First-principles data

r²SCAN gives Mn3PbPd6 in P4/mmm a unit cell volume (20 atoms) of 312.4 Å³.